We ran DFT (r2SCAN) on YbAgGe (P-62m, no. 189) and found that its optical reflectivity R at 450 nm is 46 %, its optical reflectivity R at 550 nm is 43 %, its optical reflectivity R at 633 nm is 44 % and its optical reflectivity R at 650 nm is 43 %.